Computed values

GaTi6Sb (Pm-3, #200), (100) slab | r2SCAN | adsorption energy of F by r2SCAN: -2.716 eV
NiZrHfP (P21/m, #11) | r2SCAN (remark: −1.85 eV on another face) | adsorption energy of F by r2SCAN: -2.279 eV